r2SCAN run on NdNiGe3 [Cmmm] finished: worst-axis ρ_0λ = 55.6 ×10⁻¹⁶ Ω m²
r2SCAN run on GaAlBi [P2_1/m] finished: worst-axis ρ_0λ = 18.2 ×10⁻¹⁶ Ω m²